With DFT (r2SCAN), we obtain for La4RhO7 (space group C2/m) an energy above the hull (EAH) of 31 meV atom⁻¹, a crystal binding energy relative to isolated atoms of 6.61 eV atom⁻¹, a total DOS at the Fermi energy of 0.09 per eV per atom, a Sommerfeld parameter γ from the bare DOS at E_F of 2.6 mJ/(mol K²) and a mass per unit volume of 6.89 g/cm³.
Calculations on La2CoGe3 (space group P6/mmm, #191) with DFT (r2SCAN) yield an energy above the hull (EAH) of 8 meV atom⁻¹, a crystal binding energy relative to isolated atoms of 4.78 eV atom⁻¹, a total DOS at the Fermi energy of 0.47 per eV per atom, a Sommerfeld parameter γ from the bare DOS at E_F of 6.60 mJ/(mol K²) and a mass per unit volume of 6.86 g/cm³.
Calculations on La2MnNi3Sb4 (space group P-4m2, #115) with DFT (r2SCAN) yield an energy above the hull (EAH) of 80 meV atom⁻¹, a crystal binding energy relative to isolated atoms of 4.23 eV atom⁻¹, a total DOS at the Fermi energy of 0.35 per eV per atom, a Sommerfeld parameter γ from the bare DOS at E_F of 8.3 mJ/(mol K²), a mass per unit volume of 7.86 g/cm³ and a formation energy with SOC of -0.709 eV atom⁻¹.
With r2SCAN+rVV10, we obtain for GdThTe4 (space group Imm2, #44) an energy above the hull (EAH) of 0.0 meV atom⁻¹, a crystal binding energy relative to isolated atoms of 4.89 eV atom⁻¹, a total DOS at the Fermi energy of 0.18 per eV per atom, a Sommerfeld parameter γ from the bare DOS at E_F of 2.52 mJ/(mol K²), a mass per unit volume of 7.87 g/cm³ and a formation energy with SOC of -1.440 eV atom⁻¹.
With DFT (r2SCAN), we obtain for Fe2RhGa (space group F-43m, #216) an energy above the hull (EAH) of 73 meV atom⁻¹, a crystal binding energy relative to isolated atoms of 4.69 eV atom⁻¹, a total DOS at the Fermi energy of 0.76 per eV per atom, a Sommerfeld parameter γ from the bare DOS at E_F of 7.12 mJ/(mol K²) and a mass per unit volume of 9.25 g/cm³.
Calculations on La5Cu2Au3Al15 (space group I4mm) with DFT (r2SCAN) yield an energy above the hull (EAH) of 1 meV atom⁻¹, a crystal binding energy relative to isolated atoms of 4.30 eV atom⁻¹, a total DOS at the Fermi energy of 0.25 per eV per atom, a Sommerfeld parameter γ from the bare DOS at E_F of 14.8 mJ/(mol K²), a mass per unit volume of 5.93 g/cm³ and a formation energy with SOC of -0.651 eV atom⁻¹.
Calculations on La3Pd7Sb4 (space group C2/m, #12) with DFT (r2SCAN) yield an energy above the hull (EAH) of 13 meV atom⁻¹, a crystal binding energy relative to isolated atoms of 4.58 eV atom⁻¹, a total DOS at the Fermi energy of 0.48 per eV per atom, a Sommerfeld parameter γ from the bare DOS at E_F of 15.7 mJ/(mol K²), a mass per unit volume of 9.11 g/cm³ and a formation energy with SOC of -0.953 eV atom⁻¹.
With DFT (r2SCAN), we obtain for LaCoIr2Al4 (space group R-3m) an energy above the hull (EAH) of 53 meV atom⁻¹, a crystal binding energy relative to isolated atoms of 5.45 eV atom⁻¹, a total DOS at the Fermi energy of 0.36 per eV per atom, a Sommerfeld parameter γ from the bare DOS at E_F of 6.80 mJ/(mol K²), a mass per unit volume of 8.47 g/cm³ and a formation energy with SOC of -0.783 eV atom⁻¹.